Simulation summary

| formula | space group | functional | remark | result |
|---|---|---|---|---|
| C20H12B2Br2 | P21/c | r²SCAN+rVV10 | - | magnitude of the Br quadrupole coupling constant 296 MHz; Br NQR frequency ν_NQR (highest line) 154 MHz |
| Ta2WB2 | P4/mbm | r²SCAN | - | modulus of rigidity 224 GPa; elastic modulus 539 GPa |
| TaFe6P4 | P-6m2 | r²SCAN | metallic, and in good metals electrons carry most of the heat | Pugh ratio (K/G) 1.59; v_l 5.89 km/s; S-wave velocity V_S 3.45 km/s; Debye-averaged speed of sound 3.82 km/s; Debye temperature (Θ_D) 502 K; κ_ph,min 1.4 W m⁻¹ K⁻¹ |
| ordered CaMg0.5Zn1.5Pt2 | P-4m2 | r²SCAN | - | mean atoms-in-molecules (AIM) basin volume for Ca 13.7 Å3; mean atoms-in-molecules (AIM) basin volume for Mg 6.0 Å3; mean atoms-in-molecules (AIM) basin volume for Pt 27.5 Å3; mean atoms-in-molecules (AIM) basin volume for Zn 14.6 Å3 |